DFT results

crystal, symmetry, system, method, remark, result
perovskite LaO3Sc, -, -, r2SCAN, -, elastic stiffness C44 89.9 GPa; elastic stiffness C55 84.3 GPa; elastic stiffness C66 99.8 GPa
CsCrPuO6, Imma, -, r2SCAN, -, formation energy per atom -2.27 eV/atom
RuTa, "P2/m, monoclinic", -, revTPSS, -, formation energy per atom -0.36 eV/atom
MgSnAsP, Cc, -, r2SCAN and r2SCAN+rVV10, signs depend on the cell's orientation, electro-optic coefficient r23 -3.41 pm/V; electro-optic coefficient r13 3.31 pm/V; electro-optic coefficient r42 -3.20 pm/V; electro-optic coefficient r51 3.10 pm/V; electro-optic coefficient r53 0.47 pm/V; electro-optic coefficient r21 0.43 pm/V
Sm/InAs(001) interface, -, -, r2SCAN with HSE06 band edges, this method failed a lab check: a barrier's change between two contacts on one III–V crystal; this method failed a lab check: a barrier's change between two nitrides or other such compounds on Si or Ge; 4f levels left out, Schottky barrier Φ_n -0.61 eV; Schottky barrier Φ_p 0.86 eV
BaLaGaTaN3, P4/nmm, -, "a learned potential, on a structure that the potential relaxed and DFT didn't", -, "V_MLIP (MLIP-relaxed geometry, not DFT-relaxed) 19.05 A^3/atom; MLIP formation energy (MLIP-relaxed structure, no DFT relaxation) -1.175 eV/atom; MLIP energy above competing phases (MLIP-relaxed structure, no DFT relaxation) 63 meV per atom"
Cu3O8Ti3, "P4_332, cubic", -, r2SCAN, -, calculated density 5.11 g/cc; decomposition energy ΔE_d (compound minus competing phases) 75 meV per atom; cohesive energy per atom 5.74 eV/atom
GeSb2Se7, "P-1, triclinic", -, r2SCAN+rVV10, -, calculated density 4.85 g/cc; decomposition energy ΔE_d (compound minus competing phases) 86 meV per atom; cohesive energy per atom 3.01 eV/atom
CaO, P63/mmc, at 600 K, r2SCAN, -, upper cut-off frequency enclosing 50% of the integrated spectral thermal conductivity κ(ω) for 100 nm grains 137 1/cm; upper cut-off frequency enclosing 90% of the integrated spectral thermal conductivity κ(ω) for 100 nm grains 263 1/cm
stannite-type CdCu2SnTe4, -, "Cd 3d core electrons, reference: cadmium, in space group 194", r2SCAN, -, binding energy relative to the valence band maximum 405.22 eV; core-level binding energy shift 0.02 eV; ΔBE (initial-state contribution) -0.57 eV; screening contribution to ΔE_B 0.59 eV
amorphous Fe0.78P0.12B0.1, -, -, r2SCAN, a learned potential made the glass, mass density (ρ) 7.162 g/cc; mean coordination 12.205; mean bond length ⟨d⟩ 2.516 angstrom; formation energy E_f -0.058 eV/atom
B2O6U, "C2, monoclinic", "two-dimensional structure, thickness of 3 layers", rVV10, -, valence band maximum below the vacuum level 8.17 eV
Ti4Ta2Ge3C4, P-6m2, -, r2SCAN, -, V/N 13.1 A^3/atom
Ni3PtAu4, R-3m, -, PBEsol, -, net spin moment 0.14 μB/atom
Al5AuLa, "P4/mmm, tetragonal", -, r2SCAN, -, 5d-projected electron count per La site in the occupied bands 2.9; centroid of the occupied La 5d PDOS (E_F = 0) -2.85 eV; 4f-projected electron count per La site in the occupied bands 0.2; centroid of the occupied La 4f PDOS (E_F = 0) -1.28 eV; 5d-projected electron count per Au site in the occupied bands 9.5; centroid of the occupied Au 5d PDOS (E_F = 0) -6.72 eV
Al4BaO8Sr, "Imm2, orthorhombic", -, r2SCAN + SOC, -, spin splitting ΔE_VB 0.00 meV; spin splitting of the conduction band 0.00 meV